Simulation summary

| crystal | symmetry | method | result |
|---|---|---|---|
| SrFeO3 | C2/m | r²SCAN+U | plasma frequency 0.71 eV; rms electron group velocity at E_F 1.84 ×10⁵ m/s; ρλ 212 ×10⁻¹⁶ Ω m²; lowest plasma frequency ω_p 0.19 eV; max. plasma freq. 0.94 eV; ρλ product along the best axis 123 ×10⁻¹⁶ Ω m² |
| tetragonal Sc2CoPd | P4/mmm | r2SCAN meta-GGA | colour parameter L* 70; a* 4; b* coordinate in CIELAB colour space -6; C* 8 |